DFT results

| crystal | symmetry | theory | bandgap difference (lowest direct − fundamental, DD-r2SCANH) [eV] |
|---|---|---|---|
| Cu3Ga7S12 | P-4, #81 | DD-r2SCANH with spin-orbit coupling | 0.17 |
| K5(NO2)(OH)4 | P1, #1 | DD-r2SCANH | 0.00 |